ordered Ba<sub>0.25</sub>Sr<sub>0.75</sub>S (P4/mmm, tetragonal) | MS0 | calculated smallest direct gap: 2.978 eV
digallium pentatelluride (I4/m, tetragonal) | r2SCAN+rVV10 | bulk elastic modulus: 24 GPa
Au<sub>2</sub>Cs<sub>2</sub>Se<sub>3</sub>TeZn<sub>2</sub> (Cm, monoclinic) | HSE06 hybrid DFT | cell volume per atom: 31.7 Å³ per atom
Na4Y3ScTe8 (R-3m) | r2SCAN+rVV10 | ⟨V<sub>Bader</sub>⟩(Na): 10.0 Å³ | ⟨V<sub>Bader</sub>⟩(Y): 16.3 Å³ | ⟨V<sub>Bader</sub>⟩(Sc): 12.2 Å³ | ⟨V<sub>Bader</sub>⟩(Te): 48.3 Å³
As<sub>2</sub>CsMg<sub>3</sub>PZn (Pmm2, orthorhombic) | PET-OMat-S+D3(BJ) (machine-learned potential) | lowest optical phonon frequency at Γ (imaginary shown as negative): 35.90 1/cm
Al<sub>2</sub>P<sub>2</sub>Sr (P6<sub>3</sub>/mmc, hexagonal), at 300 K | r2SCAN meta-GGA | phonon frequency below which 50% of the heat is carried for a grain size of 100 nm: 120 1/cm | phonon frequency below which 90% of the heat is carried for a grain size of 100 nm: 268 1/cm
O<sub>12</sub>Sb<sub>4</sub>Zr (I4/mmm, tetragonal) | r2SCAN meta-GGA | ⟨V<sub>Bader</sub>⟩(Zr): 9.8 Å³ | ⟨V<sub>Bader</sub>⟩(Sb): 8.9 Å³ | ⟨V<sub>Bader</sub>⟩(O): 14.2 Å³
BaCa<sub>2</sub>O<sub>12</sub>Y<sub>6</sub> (P-6, hexagonal) | r2SCAN meta-GGA | rms displacement of O along c at 298 K: 0.077 Å | rms thermal displacement of O atoms normal to the c axis at 298 K: 0.089 Å
Ga<sub>2</sub>GeLi (P4/mmm, tetragonal) | rVV10 | calculated bandgap energy: 0.00 eV
high quartz (silicon dioxide), mobile holes (h⁺) | r2SCAN with spin–orbit coupling | S at carrier concentration 1e+18 cm⁻³ and T = 900 K: 877 uV/K | S at carrier concentration 1e+19 cm⁻³ and T = 900 K: 679 uV/K | S at carrier concentration 1e+20 cm⁻³ and T = 900 K: 480 uV/K | S at carrier concentration 1e+21 cm⁻³ and T = 900 K: 281 uV/K
alpha-strontium cyanamide, at 300 K | r2SCAN meta-GGA | 100 × F<sub>cubic</sub>/F<sub>harmonic</sub> at classical thermal displacements: 16
Cs<sub>3</sub>H<sub>18</sub>N<sub>9</sub>Y<sub>2</sub> (R-3c, rhombohedral) | r2SCAN meta-GGA | calculated bandgap energy: 3.35 eV